DFT results

At the r2SCAN+U level, actinium scandium neptunium oxide (AcScNpO<sub>6</sub>) [P-31c] shows a total magnetic moment per atom of 0.11 μ_B/atom.
According to hybrid DFT (HSE06), copper titanium sulfide (CuTiS<sub>2</sub>) [R3m] has a maximum magnitude of the atomic-sphere moment μ(Ti) of 0.68 μ_B.
At the DFT (r2SCAN) level, hafnium indium carbide (Hf<sub>3</sub>InC) [Pm-3m] (treated as non-magnetic) shows a volume of 18.2 Å³/atom.
At the DFT (r2SCAN) level, the Zn-In-Ga compound Zn<sub>6</sub>InGa<sub>2</sub> [P4/mmm] shows a Zn 3d partial density of states at the Fermi level per eV per Zn atom of 0.008, an In 5s partial density of states at the Fermi level per eV per In atom of 0.15, an In 5p partial density of states at the Fermi level per eV per In atom of 0.19, a Ga 4s partial density of states at the Fermi level per eV per Ga atom of 0.087 and a Ga 4p partial density of states at the Fermi level per eV per Ga atom of 0.33.
According to DFT (r2SCAN), Ta3W4Mo2 [P-3m1] has an ω<sub>p</sub> of 6.61 eV, a Fermi velocity v<sub>F</sub> (rms) of 8.29 ×10⁵ m/s, an electrical resistivity times electron MFP of 9.80 ×10⁻¹⁶ Ω m², a ħω_p,min of 6.35 eV, a largest intraband plasma frequency of 6.73 eV and a product of bulk resistivity and mean free path (ρ<sub>0λ</sub>) along the optimal axis of 9.44 ×10⁻¹⁶ Ω m².
At the PET-OMat-S (machine-learned potential) level, a neutral P vacancy (site 4 of 7) in In7GaP7Sb [Cm] (32-atom cell, from the pure elements) shows an energy of formation of 1.98 eV.
According to DFT (r2SCAN), Ba2MgAu3As4 [P-4m2] has a volume of 23.5 Å³/atom.
At the DFT (r2SCAN) level, a self-trapped electron in Al2CS [I-42d] (remark: no self-trapped carrier was found) shows a polaron stabilization energy of 0.00 eV.
At the SevenNet-0 (machine-learned potential) level, Si<sub>7</sub>C [Pm] shows a volume of 17.4 Å³/atom.
At the DFT (r2SCAN) level, the Sc-Ni-Pt-In compound Sc<sub>3</sub>NiPt<sub>2</sub>In<sub>3</sub> [P-62m] shows a shear elastic modulus of 45.0 GPa, a Young's modulus of 120 GPa, a Poisson ratio (ν) of 0.33, a density of 9.19 g/cm3, a bulk modulus −V(∂P/∂V) of 115 GPa and a universal anisotropy index A^U of 0.74.
At the DFT (r2SCAN) level, Ca3Cu2Zn2As4 [P-3m1] (remark: may be too low, without LO-TO splitting) shows a phonon cutoff frequency of 250 cm-1.
At the PET-OMat-S (machine-learned potential) level, MgMoO4 [P21/c] (remark: doubtful) shows a bulk modulus B<sub>0</sub> of 43 GPa.
According to DFT (r2SCAN), yttrium palladium arsenide (YPd<sub>5</sub>As<sub>2</sub>) [Immm] has a density of states at the Fermi energy of 0.54 per eV per atom.
According to DFT (r2SCAN), Zr5Cd3 [P4/mmm] has a volume of 22.1 Å³/atom.
At the r2SCAN+rVV10 with HSE06 band edges level, the Rh (001)/wurtzite-type ZnO (11−20) interface shows an n-type Schottky barrier of 0.43 eV.
According to DFT (r2SCAN), zircon-type LuPO4 [I41/amd] (at 600 K) has an ω at 50% κ<sub>ph</sub> accumulation (100 nm grains) of 82 cm-1 and an ω at 90% κ<sub>ph</sub> accumulation (100 nm grains) of 289 cm-1.